Ga$_3$PtSr$_3$ (#12) / r2SCAN / elastic stiffness C44: 21.1 GPa / elastic stiffness C55: 26.8 GPa / elastic stiffness C66: 17.6 GPa / elastic stiffness C15: 1.5 GPa / elastic stiffness C25: 5.6 GPa / elastic stiffness C35: -1.7 GPa